Calculated properties

At the r²SCAN, against HSE06's band edges level, Sr on Sc's site in scheelite-type ScVO4 (I41/a) shows a donor energy level below the bottom of the conduction band of 3.26 eV, an acceptor ionization energy ΔEA from the valence band edge of 0.72 eV and a depth ΔE of the deepest defect level from the closer of Ec and Ev of 0.72 eV. At the r²SCAN, against HSE06's band edges level, an O vacancy defect (VO) in bismuth scandium oxide BiScO4 (P2/c) shows a donor energy level below the bottom of the conduction band of 0.88 eV and an acceptor ionization energy ΔEA from the valence band edge of 2.46 eV. At the r²SCAN, against HSE06's band edges level, H at an interstitial site (H_i) in AsB3P2 (Cmc2_1) shows a donor energy level below the bottom of the conduction band of 1.13 eV, a depth ΔE of the deepest defect level from the closer of Ec and Ev of 0.68 eV, an acceptor ionization energy ΔEA from the valence band edge of 0.68 eV and a formation energy of interstitial H⁺ with the Fermi level at the valence band maximum of 2.62 eV. At the r²SCAN+rVV10, against HSE06's band edges level, Mn on V's site in V2O5 (C2/m) shows a donor energy level below the bottom of the conduction band of 1.85 eV, an acceptor ionization energy ΔEA from the valence band edge of 2.34 eV, a depth ΔE of the deepest defect level from the closer of Ec and Ev of 1.28 eV, a defect luminescence band maximum of 1.26 eV and a classical energy barrier to non-radiative capture at the defect of 0.66 eV. According to r²SCAN, against HSE06's band edges, H at an interstitial site (H_i) in alpha-Al2O4Sr has a donor energy level below the bottom of the conduction band of 1.88 eV, an acceptor ionization energy ΔEA from the valence band edge of 4.07 eV, a depth ΔE of the deepest defect level from the closer of Ec and Ev of 1.88 eV and a formation energy of interstitial H⁺ with the Fermi level at the valence band maximum (H2 gas reference) of -1.93 eV. At the r²SCAN, against HSE06's band edges level, substitutional Ni on the Si site (NiSi) in AsBePSi (Cc) shows a donor energy level below the bottom of the conduction band of 1.49 eV, an acceptor ionization energy ΔEA from the valence band edge of 0.63 eV and a depth ΔE of the deepest defect level from the closer of Ec and Ev of 0.63 eV. At the r²SCAN, against HSE06's band edges level, V on Ga's site in Ga7AlP8 (F-43m) shows a donor energy level below the bottom of the conduction band of 2.20 eV, a depth ΔE of the deepest defect level from the closer of Ec and Ev of 0.49 eV and an acceptor ionization energy ΔEA from the valence band edge of 1.78 eV. At the r²SCAN, against HSE06's band edges level, substitutional Lu on the Ta site (LuTa) in barium tantalum oxide BaTa6O16 (Amm2) shows a donor energy level below the bottom of the conduction band of 3.11 eV, an acceptor ionization energy ΔEA from the valence band edge of 0.59 eV and a depth ΔE of the deepest defect level from the closer of Ec and Ev of 0.61 eV. According to r²SCAN+rVV10, against HSE06's band edges, As at an interstitial site (As_i) in ordered CdTe0.2Se0.8 (P3m1) has a donor energy level below the bottom of the conduction band of 0.27 eV, an acceptor ionization energy ΔEA from the valence band edge of 0.66 eV and a depth ΔE of the deepest defect level from the closer of Ec and Ev of 0.27 eV. According to a hydrogen-like model (on r²SCAN's band mass), substitutional Sb on the Si site (SbSi) in beta-B3Si (remark: a hydrogen-like estimate) has a donor energy level below the bottom of the conduction band of 0.05 eV and a depth ΔE of the deepest defect level from the closer of Ec and Ev of 0.05 eV. According to r²SCAN+rVV10, against HSE06's band edges, H at an interstitial site (H_i) in As2Se3 (C2/m) has a donor energy level below the bottom of the conduction band of 0.35 eV, an acceptor ionization energy ΔEA from the valence band edge of 0.71 eV, a depth ΔE of the deepest defect level from the closer of Ec and Ev of 0.35 eV and a formation energy of interstitial H⁺ with the Fermi level at the valence band maximum of 0.82 eV. At the r²SCAN, against HSE06's band edges level, substitutional Fe on the Bi site (FeBi) in orthorhombic Bi2O9SrTa2 (Cmc2_1) shows a donor energy level below the bottom of the conduction band of 2.67 eV, an acceptor ionization energy ΔEA from the valence band edge of 2.85 eV and a depth ΔE of the deepest defect level from the closer of Ec and Ev of 1.08 eV. According to a hydrogen-like model (on r²SCAN's band mass), interstitial Cu in AgHg2AlS4 (I-42m) (remark: a hydrogen-like estimate) has a donor energy level below the bottom of the conduction band of 0.01 eV and a depth ΔE of the deepest defect level from the closer of Ec and Ev of 0.01 eV. According to r²SCAN, against HSE06's band edges, Ag at an interstitial site (Ag_i) in lanthanum tungsten oxide La6WO12 (R-3) has a donor energy level below the bottom of the conduction band of 0.97 eV and a depth ΔE of the deepest defect level from the closer of Ec and Ev of 1.50 eV. According to r²SCAN, against HSE06's band edges, substitutional Cu on the Sr site (CuSr) in strontium titanium oxide Sr2Ti3O8 (C2/m) has a donor energy level below the bottom of the conduction band of 3.20 eV, an acceptor ionization energy ΔEA from the valence band edge of 2.46 eV and a depth ΔE of the deepest defect level from the closer of Ec and Ev of 2.03 eV. At the r²SCAN+rVV10, against HSE06's band edges level, interstitial H in Ga3Al5Sb8 (P-4) shows a donor energy level below the bottom of the conduction band of 0.98 eV, an acceptor ionization energy ΔEA from the valence band edge of 0.45 eV, a depth ΔE of the deepest defect level from the closer of Ec and Ev of 0.45 eV and a formation energy of interstitial H⁺ with the Fermi level at the valence band maximum of 1.44 eV.